compound, space group, system, theory, computed smallest direct gap [eV]
BaKP, F-43m, (110)-plane biaxial strain: +1.2%, DD-r2SCANH, 2.309